Simulation summary

C8H8F4I2N2 in P21/c by r2SCAN+rVV10 => quadrupole coupling size (I) 2067 MHz, highest NQR line (I) 620 MHz
orthorhombic Sc<sub>6</sub>Ir<sub>5</sub>Pt(010) in Cmmm, d<sub>slab</sub> = 13.3 Å by r²SCAN => density of states within about 0.2 eV of the Fermi level 0.621 states/eV per atom
monoclinic Ga<sub>2</sub>O<sub>3</sub> in C2/m, diffusion of oxygen-site chlorine via oxygen vacancies, β-phase, singly positive by HSE => migration barrier (along [0 1 0]) 3.94 eV, top of the highest hop in which the guest moves 3.25 eV
monoclinic Y<sub>3</sub>Ag<sub>2</sub>Zn<sub>2</sub> in C2/m by r²SCAN => absorption of a small sphere in water (400 to 700 nm) 23 μm²/μm³, absorption of a small sphere in water (700 to 1350 nm) 6.1 μm²/μm³
tetragonal Ca<sub>2</sub>Pd<sub>4</sub>AgGa<sub>3</sub> in P-4m2 by r²SCAN => states at the Fermi level per eV per atom of its element (Ca 3d) 0.30, states at the Fermi level per eV per atom of its element (Pd 4d) 0.17, states at the Fermi level per eV per atom of its element (Ag 4d) 0.063, states at the Fermi level per eV per atom of its element (Ga 4s) 0.076, states at the Fermi level per eV per atom of its element (Ga 4p) 0.52
TlSe-type TlS, using the r2SCAN-rVV10 relaxed structure by evGW0 => theoretical band gap 1.5 eV [measured: band gap = 0.9 eV]
a-Si<sub>0.36</sub>Al<sub>0.35</sub>Hf<sub>0.29</sub>O<sub>x</sub>N<sub>y</sub> (N/(N+O) = 0.2) by r2SCAN+rVV10 (remark: a learned potential made the glass) => Cahill-Pohl minimum thermal conductivity at 300 K 1.1 W/(m K), Cahill-Pohl minimum thermal conductivity at high temperature 1.3 W/(m K), longitudinal speed of sound 5.83 km/s, transverse speed of sound 3.24 km/s
ScHfAg2Sn2 in P3m1 by r²SCAN => plasma frequency 2.91 eV, rms Fermi velocity 4.20 ×10⁵ m/s, resistivity times mean free path 25.1 ×10⁻¹⁶ Ω m², lowest plasma frequency 2.77 eV, highest plasma frequency 3.16 eV, resistivity times mean free path along best axis 22.2 ×10⁻¹⁶ Ω m²